[r²SCAN+rVV10] UHBr2 in P6_3/mmc: magnitude of the spin contribution to the uranium magnetic moment in the presence of SOC = 2.18 Bohr magnetons
[DFT-r2SCAN] ZrMn6GaSn5 in P-6m2: magnitude of the spin contribution to the manganese magnetic moment in the presence of SOC = 3.51 Bohr magnetons